Calculations on a neutral Ru-on-Rh antisite (site 1 of 2) in RuRh3 (I4/mmm) (32-atom cell, Rh-rich) with PET-OMAD-S (machine-learned potential) yield a formation enthalpy of 0.0 eV.
With r2SCAN+rVV10 shifted to the HSE06 gap, we obtain for monoclinic arsenic monosulfide (AsS) (C2/m) a computed onset–gap separation (E$_{onset}$ − E$_{gap}$) of 0.79 eV, a direct optical absorption onset E$_{onset}$ at 10 μm⁻¹ of 2.72 eV, a 589 nm absorption coefficient due to k-conserving transitions of 2.7 per μm and an ideal solar cell efficiency η (thickness L = 0.5 μm, direct absorption) of 17.1 %.
With r2SCAN meta-GGA, we obtain for hexagonal Pd$_6$Si$_4$Sr (P$\bar{6}$m2) an EFG tensor eigenvalue V$_{zz}$ for Sr of -2.56 ×10²¹ V/m², a η of the EFG at Sr of 0.00, a magnitude of e²qQ/h at the Sr site of 18.8 MHz and a highest nuclear quadrupole resonance frequency of strontium of 3.14 MHz.
Calculations on a $\mathrm{Al_{i}}$ center in tetragonal zirconium dioxide with r2SCAN with HSE06 band edges (remark: further charges may be stable) yield a number of unpaired spins in charge state +3 of 0.00, a number of unpaired spins in charge state +2 of 1 and a number of unpaired spins in charge state +1 of 0.00.
Calculations on trigonal AsTe$_2$Y$_3$ (P$\bar{3}$m1) with r2SCAN+rVV10 yield an Y-4d N(E$_F$) per eV per Y atom of 0.71, an As-4s N(E$_F$) per eV per As atom of 0.007, an As-4p N(E$_F$) per eV per As atom of 0.082, a Te-5s N(E$_F$) per eV per Te atom of 0.006 and a Te-5p N(E$_F$) per eV per Te atom of 0.081.
Calculations on orthorhombic C$_2$H$_2$AgClN$_2$S$_2$ (P2$_1$2$_1$2$_1$) with r2SCAN+rVV10 yield a bulk elastic modulus of 21 GPa.
Calculations on huntite-type YbAB (temp. 300 K) with r2SCAN meta-GGA yield a phonon frequency below which 50% of the heat is carried for a grain size of 100 nm of 159 cm⁻¹ and a phonon frequency below which 90% of the heat is carried for a grain size of 100 nm of 349 cm⁻¹.
With r2SCAN+U, we obtain for monoclinic F$_8$K$_2$Ni$_3$ (C2/m) a vib. free energy (50 K) of 47 meV atom⁻¹, a vib. free energy (100 K) of 45 meV atom⁻¹, a vib. free energy (200 K) of 32 meV atom⁻¹, a vib. free energy (298 K) of 11 meV atom⁻¹, a vib. free energy (600 K) of -96 meV atom⁻¹ and a vib. free energy (1000 K) of -295 meV atom⁻¹.